Computed values

r2SCAN+rVV10 predicts that monoclinic ordered GeBr1.5Cl0.5 in C2/m, No. 12 has a NN Ge–Cl separation of 2.37 angstrom and a NN Ge–Br separation of 2.54 angstrom.